First-principles data

crystal	symmetry	theory	result
Ba3GaSb3	Pnma	r²SCAN+rVV10	5p orbital population per Ba atom (occupied states) 6.0; occupied Ba 5p band center relative to the valence band maximum -13.64 eV; 4s orbital population per Ga atom (occupied states) 1.2; occupied Ga 4s band center relative to the valence band maximum -6.53 eV; 4p orbital population per Ga atom (occupied states) 2.1; 5s orbital population per Sb atom (occupied states) 1.7
Mg1 Rh1 Zr4	P4/mmm	DFT-r2SCAN	4d orbital population per Zr atom (occupied states) 3.1; mean energy of the filled zirconium 4d states measured from the Fermi level -1.68 eV; 4d orbital population per Rh atom (occupied states) 8.3; mean energy of the filled rhodium 4d states measured from the Fermi level -3.06 eV
Ba8 Nb4 O24 Ti3	P3m1	DFT-r2SCAN	5p orbital population per Ba atom (occupied states) 5.9; occupied Ba 5p band center relative to the valence band maximum -10.45 eV; 3d orbital population per Ti atom (occupied states) 2.0; occupied Ti 3d band center relative to the valence band maximum -2.98 eV; 4d orbital population per Nb atom (occupied states) 2.6; occupied Nb 4d band center relative to the valence band maximum -3.46 eV
Mn1 Na2 O6 Os1	I4/m	r²SCAN+U	3d orbital population per Mn atom (occupied states) 4.9; mean energy of the filled manganese 3d states measured from the Fermi level -4.02 eV; 5d orbital population per Os atom (occupied states) 4.9; mean energy of the filled osmium 5d states measured from the Fermi level -6.55 eV; 2p orbital population per O atom (occupied states) 4.9; mean energy of the filled oxygen 2p states measured from the Fermi level -3.98 eV
B4 La1 Os4	P42/n	DFT-r2SCAN	5d orbital population per La atom (occupied states) 2.1; mean energy of the filled lanthanum 5d states measured from the Fermi level -3.05 eV; 4f orbital population per La atom (occupied states) 0.2; mean energy of the filled lanthanum 4f states measured from the Fermi level -1.85 eV; 5d orbital population per Os atom (occupied states) 6.8; mean energy of the filled osmium 5d states measured from the Fermi level -3.42 eV
B8 Ca2 Ru7	P42/m	DFT-r2SCAN	4d orbital population per Ru atom (occupied states) 7.2; mean energy of the filled ruthenium 4d states measured from the Fermi level -2.99 eV; 2p orbital population per B atom (occupied states) 2.4; mean energy of the filled boron 2p states measured from the Fermi level -4.71 eV
Al1 Ta1 V1	Amm2	DFT-r2SCAN	5d orbital population per Ta atom (occupied states) 4.0; mean energy of the filled tantalum 5d states measured from the Fermi level -1.79 eV; 3d orbital population per V atom (occupied states) 4.0; mean energy of the filled vanadium 3d states measured from the Fermi level -1.45 eV; 3p orbital population per Al atom (occupied states) 2.4; mean energy of the filled aluminum 3p states measured from the Fermi level -3.31 eV
Cl5 Cu2 Mn1	Cm	r²SCAN+U+rVV10	3d orbital population per Cu atom (occupied states) 9.6; mean energy of the filled copper 3d states measured from the Fermi level -1.78 eV; 3d orbital population per Mn atom (occupied states) 5.2; mean energy of the filled manganese 3d states measured from the Fermi level -3.50 eV; 3p orbital population per Cl atom (occupied states) 5.6; mean energy of the filled chlorine 3p states measured from the Fermi level -3.54 eV
Ta3VCr8	P3m1	DFT-r2SCAN	5d orbital population per Ta atom (occupied states) 3.9; mean energy of the filled tantalum 5d states measured from the Fermi level -2.48 eV; 3d orbital population per V atom (occupied states) 3.8; mean energy of the filled vanadium 3d states measured from the Fermi level -1.82 eV; 3d orbital population per Cr atom (occupied states) 5.2; mean energy of the filled chromium 3d states measured from the Fermi level -2.15 eV
Co1 Ni1 O7 P2	C2	r²SCAN+U	3d orbital population per Ni atom (occupied states) 8.2; occupied Ni 3d band center relative to the valence band maximum -2.59 eV; 3d orbital population per Co atom (occupied states) 7.1; occupied Co 3d band center relative to the valence band maximum -2.34 eV; 3p orbital population per P atom (occupied states) 1.1; occupied P 3p band center relative to the valence band maximum -6.16 eV
Au1 Cu3 F8	P-1	r²SCAN+U	3d orbital population per Cu atom (occupied states) 9.1; occupied Cu 3d band center relative to the valence band maximum -4.02 eV; 5d orbital population per Au atom (occupied states) 9.1; occupied Au 5d band center relative to the valence band maximum -2.39 eV; 2p orbital population per F atom (occupied states) 5.7; occupied F 2p band center relative to the valence band maximum -4.38 eV
Cd2 H2 O6 S1	C2/c	DFT-r2SCAN	4d orbital population per Cd atom (occupied states) 9.9; occupied Cd 4d band center relative to the valence band maximum -5.93 eV; 1s orbital population per H atom (occupied states) 0.3; occupied H 1s band center relative to the valence band maximum -5.51 eV; 3p orbital population per S atom (occupied states) 1.2; occupied S 3p band center relative to the valence band maximum -6.24 eV
La2Ag4InGa3	P-4m2	DFT-r2SCAN	4p orbital population per Ga atom (occupied states) 2.4; mean energy of the filled gallium 4p states measured from the Fermi level -2.26 eV
BaMnBiF	P4/nmm	r²SCAN+rVV10	5p orbital population per Ba atom (occupied states) 6.0; occupied Ba 5p band center relative to the valence band maximum -13.49 eV; 3d orbital population per Mn atom (occupied states) 5.5; occupied Mn 3d band center relative to the valence band maximum -3.26 eV; 6s orbital population per Bi atom (occupied states) 1.8; occupied Bi 6s band center relative to the valence band maximum -10.58 eV
Ga1 La1 Zn2	P63/mmc	DFT-r2SCAN	5d orbital population per La atom (occupied states) 2.6; mean energy of the filled lanthanum 5d states measured from the Fermi level -2.13 eV; 4f orbital population per La atom (occupied states) 0.2; mean energy of the filled lanthanum 4f states measured from the Fermi level -1.59 eV; 3d orbital population per Zn atom (occupied states) 9.9; mean energy of the filled zinc 3d states measured from the Fermi level -7.64 eV
Al1 Pt1 Ru1 Sc1	Pmmm	DFT-r2SCAN	3p orbital population per Al atom (occupied states) 2.3; mean energy of the filled aluminum 3p states measured from the Fermi level -3.73 eV
Ag1 Al2 Mg3 Y3	P-62m	DFT-r2SCAN	4d orbital population per Y atom (occupied states) 2.2; mean energy of the filled yttrium 4d states measured from the Fermi level -1.37 eV; 4d orbital population per Ag atom (occupied states) 9.8; mean energy of the filled silver 4d states measured from the Fermi level -5.22 eV; 3p orbital population per Al atom (occupied states) 2.9; mean energy of the filled aluminum 3p states measured from the Fermi level -1.47 eV
Ta2V3W6	C2/m	DFT-r2SCAN	5d orbital population per Ta atom (occupied states) 4.1; mean energy of the filled tantalum 5d states measured from the Fermi level -2.05 eV; 3d orbital population per V atom (occupied states) 3.9; mean energy of the filled vanadium 3d states measured from the Fermi level -1.50 eV; 5d orbital population per W atom (occupied states) 5.0; mean energy of the filled tungsten 5d states measured from the Fermi level -2.49 eV
Ga2 La1 Rh2 Sc1	P-3m1	DFT-r2SCAN	5d orbital population per La atom (occupied states) 2.1; mean energy of the filled lanthanum 5d states measured from the Fermi level -1.86 eV; 4f orbital population per La atom (occupied states) 0.1; mean energy of the filled lanthanum 4f states measured from the Fermi level -1.47 eV; 3d orbital population per Sc atom (occupied states) 1.8; mean energy of the filled scandium 3d states measured from the Fermi level -2.61 eV
Ni1 Ru2 Sc4 Sn1	R-3m	DFT-r2SCAN	5s orbital population per Sn atom (occupied states) 1.4; mean energy of the filled tin 5s states measured from the Fermi level -8.27 eV; 5p orbital population per Sn atom (occupied states) 3.2; mean energy of the filled tin 5p states measured from the Fermi level -3.04 eV
Mg2 Sc2 Ti1	I4/mmm	DFT-r2SCAN	3d orbital population per Sc atom (occupied states) 2.0; mean energy of the filled scandium 3d states measured from the Fermi level -1.03 eV; 3d orbital population per Ti atom (occupied states) 2.9; mean energy of the filled titanium 3d states measured from the Fermi level -0.92 eV
NaLiLa2Ti4O12	P1	DFT-r2SCAN	2p orbital population per O atom (occupied states) 4.9; occupied O 2p band center relative to the valence band maximum -2.24 eV
BaCuScSe3	Cmcm	DFT-r2SCAN	5p orbital population per Ba atom (occupied states) 6.0; occupied Ba 5p band center relative to the valence band maximum -13.35 eV; 3d orbital population per Cu atom (occupied states) 9.7; occupied Cu 3d band center relative to the valence band maximum -2.11 eV; 3d orbital population per Sc atom (occupied states) 1.7; 4p orbital population per Se atom (occupied states) 5.0
NdBr2F	R3m	r²SCAN+rVV10	5d orbital population per Nd atom (occupied states) 1.2; occupied Nd 5d band center relative to the valence band maximum -2.59 eV; 4p orbital population per Br atom (occupied states) 5.4; occupied Br 4p band center relative to the valence band maximum -1.17 eV; 2p orbital population per F atom (occupied states) 5.5; occupied F 2p band center relative to the valence band maximum -4.64 eV
Pb1 Rh6 U1	P4/mmm	DFT-r2SCAN	6d orbital population per U atom (occupied states) 3.2; mean energy of the filled uranium 6d states measured from the Fermi level -3.49 eV; 5f orbital population per U atom (occupied states) 2.8; mean energy of the filled uranium 5f states measured from the Fermi level -1.97 eV; 4d orbital population per Rh atom (occupied states) 8.2; mean energy of the filled rhodium 4d states measured from the Fermi level -2.69 eV
Al1 Ir4 Sc2 Si3	P-4m2	DFT-r2SCAN	3d orbital population per Sc atom (occupied states) 1.7; mean energy of the filled scandium 3d states measured from the Fermi level -2.30 eV; 5d orbital population per Ir atom (occupied states) 8.2; mean energy of the filled iridium 5d states measured from the Fermi level -3.47 eV; 3p orbital population per Al atom (occupied states) 2.2; mean energy of the filled aluminum 3p states measured from the Fermi level -4.32 eV
Y2RuIrGe2	Pmc21	DFT-r2SCAN	4d orbital population per Y atom (occupied states) 2.1; mean energy of the filled yttrium 4d states measured from the Fermi level -2.46 eV; 4d orbital population per Ru atom (occupied states) 7.5; mean energy of the filled ruthenium 4d states measured from the Fermi level -2.08 eV; 5d orbital population per Ir atom (occupied states) 8.1; mean energy of the filled iridium 5d states measured from the Fermi level -2.82 eV
C6H3Cl2OTl	C2	r²SCAN+rVV10	6s orbital population per Tl atom (occupied states) 1.9; occupied Tl 6s band center relative to the valence band maximum -3.46 eV; 6p orbital population per Tl atom (occupied states) 0.6; occupied Tl 6p band center relative to the valence band maximum -3.16 eV; 1s orbital population per H atom (occupied states) 0.7; occupied H 1s band center relative to the valence band maximum -6.26 eV
Rh1 Ti5	Cmmm	DFT-r2SCAN	3d orbital population per Ti atom (occupied states) 2.9; mean energy of the filled titanium 3d states measured from the Fermi level -1.30 eV; 4d orbital population per Rh atom (occupied states) 8.3; mean energy of the filled rhodium 4d states measured from the Fermi level -3.19 eV
As1 Te1 Tl5	P21/m	r²SCAN+rVV10	6s orbital population per Tl atom (occupied states) 1.7; mean energy of the filled thallium 6s states measured from the Fermi level -5.60 eV; 6p orbital population per Tl atom (occupied states) 1.3; 4s orbital population per As atom (occupied states) 1.6; mean energy of the filled arsenic 4s states measured from the Fermi level -10.21 eV; 4p orbital population per As atom (occupied states) 3.6
Br3 Sb1 Sr2 Yb1	P4/mmm	r²SCAN+rVV10	5p orbital population per Sb atom (occupied states) 4.7; occupied Sb 5p band center relative to the valence band maximum -2.34 eV; 4p orbital population per Br atom (occupied states) 5.6; occupied Br 4p band center relative to the valence band maximum -5.22 eV
B1 O3 S3 Y3	P-1	DFT-r2SCAN	3p orbital population per S atom (occupied states) 4.8; occupied S 3p band center relative to the valence band maximum -1.96 eV